{"compound": "chalcopyrite zinc germanium arsenide", "method": "r2SCAN+rVV10", "bulk modulus B [GPa]": 73}
{"compound": "Ru2GeTi", "space_group": "P4/mmm", "method": "MACE-MPA-0 (machine-learned potential)", "bulk modulus B [GPa]": 248}
{"compound": "hexagonal TaAl2", "space_group": "P6/mmm", "method": "PET-OMAD-S (machine-learned potential)", "bulk modulus B [GPa]": 138}
{"compound": "vacancy-ordered double perovskite cesium hexaiodoplatinate", "method": "r²SCAN", "bulk modulus B [GPa]": 10}
{"compound": "tetragonal RbAuSnPo3", "space_group": "P4cc", "method": "r2SCAN+rVV10", "bulk modulus B [GPa]": 17}
{"compound": "tetragonal Al4SbAs3", "space_group": "I-42m", "method": "GGA-PBEsol", "bulk modulus B [GPa]": 67}
{"compound": "rhombohedral Sc2InYN4", "space_group": "R-3m", "method": "PET-OMAD-S (machine-learned potential)", "bulk modulus B [GPa]": 177}
{"compound": "CsCl-type TiTc", "method": "GGA-PBEsol", "bulk modulus B [GPa]": 222}